Computed values

Pb2MgTeO6 (space group R-3, rhombohedral)
functional: r2SCAN+rVV10
cell volume V (hexagonal axes): 378.0 Å³
number of atoms in the cell: 30

Fe2CrCSn (space group P4/mmm, tetragonal)
functional: DFT-r2SCAN
cell volume V (5 atoms): 61.95 Å³

TiVN2 (space group C2/m)
functional: CHGNet 0.3.0 (machine-learned potential)
cell volume V: 148.2 Å³
number of atoms in the cell: 16

Ag2Au6Al (space group Immm)
functional: DFT-PBEsol
cell volume V (Z = 2): 300.0 Å³
volume per atom: 16.67 Å³